Computed values

DFT (r2SCAN) run on γ-LiBO2 finished: unit cell volume = 114.2 Å³, number of formula units Z = 4